InGaAl2Sb4 (P-42m) was studied in PET-OMat-S+D3(BJ) (machine-learned potential), where its lowest optical phonon at the zone centre (negative if imaginary) equals 36.06 cm⁻¹.